LiBa₂ReN₄ [P2₁/m, no. 11], interstitial Re (Reᵢ) | r2SCAN with HSE06 band edges | (+2/+1) thermodynamic transition level below the conduction band edge: 1.17 eV
Ag₂CdSiSe₄ [I4̄2m, no. 121], Cd on the Ag site (Cd_Ag) | HSE06 | (+1/0) thermodynamic transition level below the conduction band edge: 0.02 eV
Zn₂MoO₄(TeO₃) [P2₁, no. 4], Co-for-Zn substitution (Co_Zn), 2a position with (x, y, z) = (0.02, 0, 0.26) | r2SCAN with HSE06 band edges | (+2/+1) thermodynamic transition level below the conduction band edge: 4.18 eV | (+1/0) thermodynamic transition level above the valence band edge: 1.70 eV | (+1/0) thermodynamic transition level below the conduction band edge: 3.10 eV | (0/-1) thermodynamic transition level above the valence band edge: 4.16 eV | (0/-1) thermodynamic transition level below the conduction band edge: 0.64 eV